DFT results

r2SCAN meta-GGA predicts that La3Ru2Ga7 (Cmmm, No. 65) has an interband ε_2 at 0.5 eV of 36, an interband ε_2 at 0.75 eV of 34, an interband ε_2 at 1 eV of 24, an interband ε_2 at 1.25 eV of 20, an interband ε_2 at 1.5 eV of 20 and an interband ε_2 at 2 eV of 20.

r2SCAN meta-GGA gives Pd8AuP2 (C2/m) an interband ε_2 at 0.5 eV of 74, an interband ε_2 at 0.75 eV of 47, an interband ε_2 at 1 eV of 35, an interband ε_2 at 1.25 eV of 27, an interband ε_2 at 1.5 eV of 24 and an interband ε_2 at 2 eV of 17.